Computed values

| Formula | Symmetry | Functional | States at the Fermi level [per eV per atom] |
|---|---|---|---|
| Ni5InAs | P4/mmm, No. 123 | DFT-r2SCAN | 0.18 |